DFT results

| crystal | symmetry | functional | remark | result |
|---|---|---|---|---|
| Sb2Te3 | C2/m | LDA | - | unit cell volume (Z = 2) 321.3 Å³ |
| HfW2O8 | P2 | r²SCAN | - | cell volume 141.2 Å³; number of atoms in the cell 11 |
| LiIn2PS2 | I-4m2 | r²SCAN+rVV10 | - | volume of the conventional unit cell (Z = 2) 281.0 Å³ |
| MnPd4Zn | C2/m | r²SCAN | - | volume of the unit cell 174.7 Å³; number of formula units Z 2 |
| In3BP4 | Imm2 | GFN1-xTB (tight binding) | - | unit-cell volume (16 atoms) 380.2 Å³; volume per atom 23.76 Å³ |
| La2PdZn | Amm2 | PET-OMAD-S (machine-learned potential) | doubtful: it relaxed to a cell whose proportions differ from the given one's by over 8% | cell volume (Z = 2) 200.6 Å³ |
| Rh2O3 | R-3c | SCAN | - | volume of the unit cell (hexagonal axes, Z = 6) 316.2 Å³ |
| WAs2 | C2/m | PBE | - | unit cell volume (Z = 4) 207.6 Å³; volume per atom 17.30 Å³ |
| IrWO5 | I4mm | PET-OMat-S (machine-learned potential) | - | volume of the conventional unit cell 255.4 Å³; number of formula units Z 2; volume per atom 18.24 Å³ |
| CH3I | Pnma | r²SCAN+D4 | - | unit cell volume 311.8 Å³; number of atoms in the cell 20 |
| Cs2SrSnCl6 | Fm-3m | r²SCAN+rVV10 | - | cell volume V (Z = 4) 1398 Å³ |
| TiSSe | Cc | PET-OMAD-S (machine-learned potential) | - | volume of the unit cell 307.9 Å³; number of formula units Z 4; volume per atom 25.66 Å³ |
| InAlPAs | Pmm2 | LDA | - | volume of the unit cell 188.2 Å³; number of formula units Z 2 |
| AuSn | Pm-3m | r²SCAN | - | cell volume V (Z = 1) 43.36 Å³; volume per atom 21.68 Å³ |
| Sc2Fe3Co | P4_332 | r²SCAN | - | cell volume V 347.0 Å³; number of atoms in the cell 24 |
| C8H16Cl5NbO2 | P-1 | r²SCAN+rVV10 | - | volume of the conventional unit cell (64 atoms) 749.4 Å³; volume per atom 11.71 Å³ |
| BeCd3Se2Te2 | Pmm2 | AM05 | - | unit cell volume (Z = 1) 225.5 Å³ |
| Cr3CoPt4 | P4/mmm | PBE | - | unit cell volume 112.2 Å³; number of formula units Z 1 |
| Be2SnSiP4 | I-4 | r²SCAN | - | unit-cell volume 291.8 Å³; number of formula units Z 2 |
| InGaSb2 | P3m1 | PET-OMAD-S (machine-learned potential) | - | cell volume (4 atoms) 126.2 Å³; volume per atom 31.54 Å³ |
| Co5Al4Ge | P4/mmm | MACE-MPA-0 (machine-learned potential) | - | volume of the conventional unit cell 116.2 Å³; number of atoms in the cell 10 |
| MnPd7 | Cmmm | r²SCAN | - | conventional cell volume (16 atoms) 238.9 Å³ |
| KZnP | P6_3/mmc | HSE06 | - | volume of the unit cell (Z = 2) 148.0 Å³ |
| MgIn2SnS4 | I-42m | r²SCAN+rVV10 | - | unit cell volume (Z = 2) 390.6 Å³; volume per atom 24.41 Å³ |